DFT results

With HSE06 hybrid DFT, we obtain for Y₂OS₂ (P2₁/c) a unit cell volume (20 atoms) of 382.8 Å³.
With DFT (PBE), we obtain for Li2MgCo (P-42m) a unit cell volume of 246.1 Å³ and a number of formula units Z of 4.
Calculations on Cd₂Zn₂S₃Se (R3m) with r2SCAN meta-GGA yield a unit cell volume (hexagonal axes) of 557.1 Å³, a number of atoms in the cell of 24 and a volume per atom of 23.21 Å³.
Calculations on Pd₂Pt₉Au (P4/mmm) with r2SCAN meta-GGA yield a unit cell volume (12 atoms) of 184.4 Å³.
Calculations on Yb₂PdGe₆ (Amm2) with r2SCAN meta-GGA yield a unit cell volume of 360.9 Å³, a number of atoms in the cell of 18 and a volume per atom of 20.05 Å³.
Calculations on CaSi (P63/mmc) with DFT (PBE) yield a unit cell volume (Z = 2) of 100.9 Å³.
With r2SCAN+rVV10, we obtain for HfTa₅O₈(PO₄)₂(P₂O₇)F₃ (P-1) a unit cell volume of 520.6 Å³, a number of atoms in the cell of 36 and a volume per atom of 14.46 Å³.
Calculations on BeHg₄Se₅ (I-4) with MS1 yield a unit cell volume (20 atoms) of 527.7 Å³.